Computed values

Compound & Symmetry & Method & Result \\
\hline
Co$_4$Rh & I4/m, No. 87 & r2SCAN meta-GGA & unit cell volume 117.1 Å³; number of formula units Z 2 \\
Eu$_3$Sb$_3$Sm$_2$ & P6$_3$/mcm, No. 193 & PBE+U & unit cell volume (16 atoms) 520.2 Å³ \\